DFT results

compound; symmetry; theory; remark; result
corundum-type V2O3; R-3c; HISS; other calculations of this phase find no net moment; net magnetic moment per f.u. 4.0 μB
NiNb3Si2; Pmm2; r2SCAN; -; total magnetic moment 0.00 μB/formula unit